Computed values

Within r²SCAN+rVV10, Co2 Pt1 Te6 (space group P-31m, No. 162) is found to have a cobalt electric field gradient (Vzz) of 2.35 ×10²¹ V/m², a quadrupole asymmetry parameter for cobalt of 0.00, an unsigned quadrupole coupling constant (QCC) of Co of 23.9 MHz, a frequency of the uppermost Co NQR line of 5.11 MHz, a tellurium electric field gradient (Vzz) of 16.7 ×10²¹ V/m² and a quadrupole asymmetry parameter for tellurium of 0.61.
Within hybrid DFT (HSE06), Se4 V3 (space group P-1, No. 2) (uniaxial ε_[100] = +2.25%, ε⊥ = 0) (remark: doubtful) is found to have a maximum spin magnetic moment on a single atom of 1.942 μB.
Ca2 Cl6 Mn1 (space group Pnnm, No. 58) was studied in r²SCAN+U+rVV10, where its avg. spin mag. moment per Mn (own + induced) equals 5 μB.
Within HSEsol, a neutral Mn vacancy in a sheet of CdMn2Br6 (36-atom cell) is found to have an EA of 6.6 eV.